Computed values

Q: What does DFT (r2SCAN) give for CaPd₃B [R3m]?
A: The unit cell volume (hexagonal axes) is 233.4 Å³ and the number of atoms in the cell is 15.

Q: What does DFT (r2SCAN) give for Pd15InBi4 [P4/mmm]?
A: The volume of the conventional unit cell is 339.6 Å³ and the number of formula units Z is 1.

Task: estimate the r2SCAN+U+rVV10 result for Na3NbO4 [Pmn21].
Answer: cell volume V 245.6 Å³ and number of formula units Z 2

Task: estimate the PET-MAD-S 1.6 (machine-learned potential) result for Sr₃Cu₂Sn₄ [C2/m].
Answer: volume of the unit cell (18 atoms) 514.3 Å³

Q: What does PET-OMAD-S (machine-learned potential) give for SrCa₂Zn₂ [Cmmm]?
A: The unit cell volume is 305.6 Å³ and the number of atoms in the cell is 10.

Task: estimate the HSE06+D3 result for NaVSi₂O₆ pyroxene.
Answer: volume of the unit cell (Z = 4) 416.4 Å³

Task: estimate the r2SCANh result for ZnAl2O4 spinel [Fd-3m].
Answer: unit cell volume 523.0 Å³ and number of atoms in the cell 56

Q: What does MACE-MPA-0 (machine-learned potential) give for HfZrGe₂O₈ [P4̄m2]?
A: The unit cell volume is 131.0 Å³, the number of formula units Z is 1 and the volume per atom is 10.92 Å³.

Task: estimate the r2SCANh result for LaScSe₃ [Pnma].
Answer: unit cell volume 492.6 Å³ and number of formula units Z 4

Q: What does PET-OMAD-S (machine-learned potential) give for Y₅AlN₆ [P31m]?
A: The cell volume is 188.6 Å³ and the number of formula units Z is 1.

Task: estimate the DFT (r2SCAN) result for Hf₂NiPdCu₂In₂ [P4̄m2].
Answer: unit cell volume (Z = 1) 129.4 Å³

Task: estimate the DFT (r2SCAN) result for BGa₃Al₃Sb₇ [R3m].
Answer: unit cell volume (hexagonal axes) 1163 Å³ and number of formula units Z 3

Q: What does DFT (r2SCAN) give for Pd₂PtAu₆ [C2/m]?
A: The unit cell volume (18 atoms) is 302.6 Å³.

Task: estimate the PET-OMAD-S (machine-learned potential) result for CuAl₃ [Pm3̄m].
Answer: conventional cell volume (Z = 1) 58.83 Å³

Task: estimate the DFT-PBEsol result for HfPd2Ag3 [P4/mmm].
Answer: conventional cell volume 196.2 Å³ and number of formula units Z 2

Q: What does DFT (r2SCAN) give for Zr8Co2NiPt [P422]?
A: The cell volume is 225.3 Å³, the number of atoms in the cell is 12 and the volume per atom is 18.77 Å³.

Q: What does r2SCAN+rVV10 give for Tl5AsTe [P21/m]?
A: The unit cell volume (Z = 2) is 448.3 Å³ and the volume per atom is 32.02 Å³.

Task: estimate the DFT-PBEsol result for AuSbAsCl [R3m].
Answer: unit cell volume (hexagonal axes, 12 atoms) 282.2 Å³ and volume per atom 23.52 Å³

Task: estimate the rev-vdW-DF2 result for Ru₁₁HClO₄₇ [P1].
Answer: conventional cell volume 940.8 Å³ and number of atoms in the cell 60

Task: estimate the DFT (r2SCAN) result for pyrochlore Hg₂Ni₂SF₆.
Answer: unit cell volume 1231 Å³, number of atoms in the cell 88 and volume per atom 13.99 Å³

Task: estimate the PET-OMAD-S (machine-learned potential) result for Cs₄WTeO₆ [P3].
Answer: volume of the conventional unit cell 322.7 Å³ and number of formula units Z 1

Task: estimate the DFT-PBEsol result for MnIn2SnO6 [R3].
Answer: unit cell volume (hexagonal axes, 30 atoms) 369.9 Å³ and volume per atom 12.33 Å³

Task: estimate the rigid-ion Morse (force field) result for α-quartz GeO₂ [P3₁21].
Answer: unit cell volume 149.6 Å³ and number of atoms in the cell 9

Q: What does PET-OMat-S (machine-learned potential) give for AuTaNbSb₃ [I2₁2₁2₁]?
A: The cell volume V (24 atoms) is 511.9 Å³ and the volume per atom is 21.33 Å³.